Calculated properties

Sr2ZnF6 (Cmce, no. 64) was studied in r2SCAN shifted to the HSE06 gap, where its refractive index at 589 nm (along a) equals 1.49, its refractive index at 589 nm (along b) equals 1.49 and its refractive index at 589 nm (along c) equals 1.51.
MgNb4VO12 (P1, no. 1) was studied in r2SCAN+U shifted to the HSE06 gap, where its refractive index at 589 nm (at 15° from c) equals 2.52, its refractive index at 589 nm (at 23° from a) equals 2.53 and its refractive index at 589 nm (at 20° from b) equals 2.66.
Within r2SCAN+U shifted to the HSE06 gap, Sc7V9O24 (P1, no. 1) is found to have a refractive index at 589 nm (at 40° from c) of 2.16, a refractive index at 589 nm (at 51° from a) of 2.20 and a refractive index at 589 nm (at 33° from b) of 2.24.
Within r2SCAN shifted to the HSE06 gap, Pb(N3)Br (Pnma, no. 62) is found to have a refractive index at 589 nm (along a) of 2.27, a refractive index at 589 nm (along b) of 2.18 and a refractive index at 589 nm (along c) of 2.75.